[r2SCAN] BaPdSi (P2_1/c, no. 14): mean Bader charge (Ba) = 1.26 e, mean Bader charge (Pd) = -1.09 e, mean Bader charge (Si) = -0.17 e
[r2SCAN+rVV10] C15H17NO2 (P21): mean Bader charge (C) = 0.19 e, mean Bader charge (H) = 0.04 e, mean Bader charge (O) = -1.17 e, mean Bader charge (N) = -1.33 e
[r2SCAN] Na2HgPb (F-43m, no. 216): mean Bader charge (Na) = 0.79 e, mean Bader charge (Hg) = -0.85 e, mean Bader charge (Pb) = -0.73 e
[r2SCAN+rVV10] C5H4LiNO3S (P-1, no. 2): mean Bader charge (Li) = 0.91 e, mean Bader charge (C) = 0.19 e, mean Bader charge (O) = -1.44 e, mean Bader charge (N) = -1.34 e, mean Bader charge (H) = 0.09 e, mean Bader charge (S) = 3.45 e
[r2SCAN+rVV10] C18H32Cl2N12O4Zn (P-1, no. 2): mean Bader charge (Zn) = 1.33 e, mean Bader charge (C) = 0.62 e, mean Bader charge (O) = -1.24 e, mean Bader charge (N) = -1.33 e, mean Bader charge (H) = 0.31 e, mean Bader charge (Cl) = -0.77 e
[r2SCAN+rVV10] LaY4Sb5 (Immm, no. 71): mean Bader charge (La) = 1.56 e, mean Bader charge (Y) = 1.75 e, mean Bader charge (Sb) = -1.71 e
[r2SCAN+rVV10] Rb4Sr2TiAs4 (Cc, no. 9): mean Bader charge (Rb) = 0.71 e, mean Bader charge (Sr) = 1.42 e, mean Bader charge (Ti) = 1.47 e, mean Bader charge (As) = -1.78 e
[r2SCAN] MgTi2Pt3 (P4/mmm, no. 123): mean Bader charge (Mg) = 1.60 e, mean Bader charge (Ti) = 1.45 e, mean Bader charge (Pt) = -1.50 e